First-principles data

* CaRhSr3 (space group C2/m): DFT-r2SCAN λ_dip (reflectance) 520 nm, reflectivity at the bottom of the spectral dip 45 %
* Ba2In2Se5 (space group Pbca): r2SCAN+rVV10 E_above_hull 0.0 meV/atom, cohesive energy per atom 4.10 eV atom⁻¹, crystallographic density Dx 5.40 g/cm³
* Mg2O5W (space group Cmcm): DFT-r2SCAN magnetization M 0.00 μ_B/atom
* Al2Ca3O8Ti (space group P21): DFT-r2SCAN shear modulus of elasticity 89.9 GPa, tensile modulus 228 GPa, Poisson's coefficient ν 0.27, crystallographic density Dx 3.68 g/cm³, hydrostatic bulk modulus 163 GPa, AU 0.19